1. rock-salt NbC (space group Fm-3m): r2SCAN meta-GGA cell volume (8 atoms) 90.02 Å³
2. VNbTi2O8 (space group #21): GGA-PBEsol cell volume 279.0 Å³, number of formula units Z 2, volume per atom 11.62 Å³
3. ordered WSi1.5Ge0.5 (space group #38): GGA-PBEsol cell volume 165.1 Å³, number of atoms in the cell 12
4. SbSeCl (space group #166): optB86b-vdW cell volume (hexagonal axes) 513.7 Å³, number of formula units Z 6
5. ZrCoBi (space group F-43m): SevenNet-0 (machine-learned potential) cell volume (12 atoms) 245.1 Å³
6. lanthanum aluminum oxide (space group #156): SevenNet-l3i5 (machine-learned potential) cell volume (5 atoms) 68.91 Å³
7. AlIn3N2As2 (space group #6): PET-MAD-S 1.6 (machine-learned potential) cell volume 177.7 Å³, number of formula units Z 1, volume per atom 22.21 Å³
8. NiRh2Zn3 (space group P4/mmm): r2SCAN meta-GGA cell volume (6 atoms) 76.38 Å³